First-principles data

We ran r²SCAN+rVV10 on amorphous Ge0.38As0.28Se0.34 (remark: a learned potential made the glass) and found that its mean Born effective charge of arsenic is -0.31 e, its mean Born effective charge of germanium is 1.97 e and its mean Born effective charge of selenium is -1.95 e.

When CsCuTiSe3 (space group P21/m, #11) is calculated with r²SCAN+rVV10, the density-of-states mass of conduction electrons is 2.0 mₑ, the conduction band effective density of states Nc at room temperature is 6.9e+19 cm^-3, the energy difference between the first and second conduction bands is 0.02 eV, the hole effective mass mh* is 0.72 mₑ, the mdh* is 1.5 mₑ and the VB effective density of states at room temperature is 4.5e+19 cm^-3.

We ran MGGAC on HgHBr (space group P1, #1) and found that its computed bandgap is 2.54 eV.

When Ca3CuN2O (space group P4/mmm, #123) is calculated with DFT (PBEsol), the density of electronic states g(E) within roughly 0.2 eV on either side of the Fermi level is 0.527 states/eV per atom, the isotropic shear modulus μ (Hill approximation) is 55.86 GPa, the Young's modulus (Voigt–Reuss–Hill average) is 141.0 GPa, the elastic tensor component C11 is 161.1 GPa, the elastic tensor component C12 is 63.57 GPa and the elastic tensor component C13 is 50.44 GPa.

When Sc2Co3Cu4 (space group Fmmm, #69) is calculated with r2SCAN meta-GGA, the calculated density is 7.24 g/cm^3.

When MgTiPt2 (space group P4/mmm, #123) is calculated with r2SCAN meta-GGA, the imaginary part of the interband dielectric function at 0.5 eV is 55, the imaginary part of the interband dielectric function at 0.75 eV is 61, the imaginary part of the interband dielectric function at 1 eV is 47, the imaginary part of the interband dielectric function at 1.25 eV is 38, the imaginary part of the interband dielectric function at 1.5 eV is 32 and the imaginary part of the interband dielectric function at 2 eV is 18.

We ran r2SCAN meta-GGA on Gd4Co3Ga16 (space group P4/mmm, #123) and found that its Vzz(Gd) is 4.04 ×10²¹ V/m², its EFG asymmetry parameter η at the Gd site is 0.91, its unsigned quadrupole coupling constant (QCC) of Gd is 124 MHz and its highest NQR transition frequency for Gd is 70.0 MHz.

We ran HSE06 hybrid DFT on Ti2Nb5Mo(100) (space group I4/mmm, #139) (film 11.4 angstroms in thickness) and found that its WF is 4.68 eV.